{"formula": "HfRh₆Ga", "sg": "P4/mmm", "xc": "PBEsol", "electronic density of states near the Fermi level (within about 0.4 eV) [states/eV per atom]": 0.882}
{"formula": "Fe₂Co₂Al", "sg": "R3̄m", "xc": "r2SCAN+rVV10", "ΔEf [eV/atom]": -0.28}
{"formula": "akimotoite (magnesium metasilicate)", "sg": "R3̄", "case": "V(O), at the chemical potential limit most favorable to the defect", "xc": "r2SCAN with HSE06 band edges", "defect formation energy at the valence band maximum (q = +2) [eV]": -5.61, "defect formation energy at the valence band maximum (q = +1) [eV]": -1.73, "defect formation energy at the valence band maximum (q = 0) [eV]": 2.48, "defect formation energy at the valence band maximum (q = -1) [eV]": 10.05, "defect formation energy at the valence band maximum (q = -2) [eV]": 18.05}
{"formula": "Cd3Mg3S2Se4", "sg": "P-3m1", "xc": "vdW-DF-cx", "calculated band-gap energy [eV]": 0.51}
{"formula": "Zr4AuGa3", "sg": "Pmm2", "xc": "r2SCAN", "stiffness coefficient c44 [GPa]": 63.1, "stiffness coefficient c55 [GPa]": 58.7, "stiffness coefficient c66 [GPa]": 121}
{"formula": "Sr₄B₂O₆BrCl", "sg": "P3m1", "xc": "PBEsol", "calculated band-gap energy [eV]": 3.28}
{"formula": "LiGe₂SbTe₄", "sg": "R3m", "case": "temperature: 600, bands: hse06, carriers: holes, doping: 19", "xc": "r2SCAN's bands fitted to HSE06's (with spin-orbit coupling)", "HSE06+SOC band gap of the bands used [eV]": 0.61}
{"formula": "Ta₂Si (ditantalum silicide)", "sg": "I4/mcm", "case": "(110) in-plane biaxial strain of +1.2%", "xc": "HSE06", "volume [Å3/atom]": 16.2}
{"formula": "HfAu4", "sg": "I4/m", "xc": "r2SCAN", "rigidity modulus [GPa]": 38.1, "elastic modulus (E) [GPa]": 106, "Poisson's ratio": 0.39, "density [g/cm^3]": 18, "inverse volume compressibility [GPa]": 162, "AU": 2.1}
{"formula": "TiVIn2", "sg": "P4/mmm", "xc": "r2SCAN", "real part of the relative permittivity at 633 nm": 7.5, "imaginary dielectric function ε2(633 nm)": 22}
{"formula": "CsB₄CN₃", "sg": "P6₃/mmc", "case": "neutral V(N), nitrogen-rich environment", "xc": "r2SCAN", "formation energy [eV]": 7.22}
{"formula": "Na₂Ag₂NpS₄", "sg": "C2/m", "xc": "r2SCAN", "energy above the ground-state hull [meV atom⁻¹]": 41, "energy of cohesion [eV/atom]": 3.84, "density [g/cm^3]": 5.19, "DFT+SOC formation energy [eV/atom]": -1.159}
{"formula": "Rh₂Sn", "sg": "Pnma", "xc": "r2SCAN", "unscreened Drude ħω_p [eV]": 2.91, "unscreened plasma energy (minimum over polarisation directions) [eV]": 2.56, "lowest plasmon energy [eV]": 20.41, "Q_LSP (−ε′/ε″) at 633 nm": 0.33, "fraction of incident sunlight absorbed by an opaque specimen [%]": 39, "daylight transmission at 10 nm thickness [%]": 24}
{"formula": "BiP₄O₁₂", "sg": "C2/c", "xc": "r2SCAN", "rigidity modulus [GPa]": 35.0, "elastic modulus (E) [GPa]": 82.1, "Poisson's ratio": 0.17, "density [g/cm^3]": 4.00, "inverse volume compressibility [GPa]": 41.0, "AU": 0.51}
{"formula": "Ni₃PtN", "sg": "Pm3̄m", "xc": "r2SCAN", "Ni 3d contribution to N(EF) in states per eV per Ni atom": 1.31, "Pt 5d contribution to N(EF) in states per eV per Pt atom": 0.60, "N 2p contribution to N(EF) in states per eV per N atom": 0.42}
{"formula": "Rb₂LiU₂S₆", "sg": "C2/m", "xc": "r2SCAN+rVV10", "volume [Å3/atom]": 28.8}
{"formula": "AgCd₂InSe₄", "sg": "I4̄2m", "case": "Zn(Ag), 1-in-4 replacement", "xc": "r2SCAN+rVV10+SOC", "substitution energy E_sub [eV]": -0.09}
{"formula": "BaCa5Te6", "sg": "C2/m", "case": "interstitial Te", "xc": "HSE06", "(0/+1) defect level above the top of the valence band [eV]": 0.11, "(0/+1) defect level below the bottom of the conduction band [eV]": 2.15}
{"formula": "C₅H₁₁CuNO₇S", "sg": "P2₁", "xc": "r2SCAN+rVV10", "energy above the ground-state hull [meV atom⁻¹]": 147, "energy of cohesion [eV/atom]": 4.40, "density [g/cm^3]": 2.09}
{"formula": "Ru2HfGe", "sg": "Fm-3m", "xc": "r2SCAN", "bulk modulus B [GPa]": 233}
{"formula": "BaSnO2", "sg": "P21/c", "case": "(100) surface, ending in O over Sn and O", "xc": "r2SCAN", "perpendicular relaxation of the outermost oxygen atoms away from the slab's central plane [Å]": -0.59}
{"formula": "In₃PS₃", "sg": "Pmn2₁", "case": "calculated at 600 K", "xc": "r2SCAN+rVV10", "frequency at which the normalised accumulated lattice thermal conductivity reaches 50% [cm⁻¹]": 42, "frequency at which the normalised accumulated lattice thermal conductivity reaches 90% [cm⁻¹]": 96}
{"formula": "CdNi₂", "sg": "Pnma", "xc": "PBEsol", "Poisson's ratio from the Hill-averaged bulk and shear moduli": 0.339, "isotropic aggregate VP [km s⁻¹]": 4.892, "S-wave velocity of the polycrystalline material [km s⁻¹]": 2.413, "elastic Debye temperature θD [K]": 342.9}
{"formula": "Bi₃InMo₂O₁₂", "sg": "C2/c", "case": "Bi(In)", "xc": "r2SCAN with HSE06 band edges", "remark": "further charges may be stable", "no-phonon line energy for electron trapping by the defect in charge state +2 [eV]": 2.52, "E_rel (e⁻ capture at q = +2) [eV]": 0.98, "average phonon energy for electron capture in charge state +2 [meV]": 67, "lower bound on the Huang–Rhys factor S for electron capture in charge state +2": 14.6, "classical CC-diagram barrier to nonradiative electron trapping by a defect of charge +2 [eV]": 0.61, "peak emission energy Eem for electron capture at charge +2 (if radiative) [eV]": 1.55}
{"formula": "Fr2KGdBr6", "sg": "Fm-3m", "xc": "HSE06", "calculated band-gap energy [eV]": 5.37}
{"formula": "MnNi₇", "sg": "Fm3̄m", "xc": "r2SCAN+DMFT at 600 K with a fixed double counting, paramagnetic, with an assumed rate for phonons", "ρ_DMFT(600 K) [micro-ohm cm]": 37}
{"formula": "SrAu₂S₂", "sg": "I4₁/amd", "case": "P(S), at the chemical potential limit most favorable to the defect", "xc": "r2SCAN+rVV10 with HSE06 band edges", "defect formation energy at mid-gap [eV]": 2.91}
{"formula": "Ag6Ga8Sn", "sg": "R-3", "xc": "r2SCAN", "main component Vzz of the EFG tensor at Ag [×10²¹ V/m²]": 2.47, "asymmetry parameter of the electric field gradient at Ag": 0.66, "main component Vzz of the EFG tensor at Sn [×10²¹ V/m²]": 17.2, "asymmetry parameter of the electric field gradient at Sn": 0.00}
{"formula": "HfAuGa", "sg": "P6̄m2", "xc": "PBEsol+SOC", "λe-ph": 0.30, "percentage of the electron-phonon coupling constant λ from the three lowest branches [%]": 30, "superconducting transition temperature [K]": 0.00, "Tc (anisotropic) [K]": 0.00, "electronic specific heat coefficient γ including electron-phonon enhancement [mJ/(K² mol of formula units)]": 3.1, "N_↑(EF) + N_↓(EF) [per eV per atom]": 0.34}
{"formula": "Th6Mn23-type Yb₆Fe₂₃", "xc": "r2SCAN", "plasma energy ħω_p [eV]": 2.73, "root-mean-square Fermi velocity [×10⁵ m/s]": 1.69, "ρλ [×10⁻¹⁶ Ω m²]": 21.5, "transport spin polarization [%]": 77}
{"formula": "Ra₃In₂O₅Br₂", "sg": "I4/mmm", "xc": "r2SCAN", "me* [m0]": 0.27}
{"formula": "Ag₂ScGaSSe₃", "sg": "P1", "xc": "PBEsol", "isotropic aggregate VP [km s⁻¹]": 3.744, "S-wave velocity of the polycrystalline material [km s⁻¹]": 1.497, "elastic Debye temperature θD [K]": 173.9}